* MgZn2O3 (I-4m2), +3% uniaxial strain along [001]: GGA-PBEsol mean transverse strain -1.246 %
* wurtzite ZnTe (P63mc), +0.8% uniaxial strain along [0001]: GGA-PBEsol mean transverse strain -0.176 %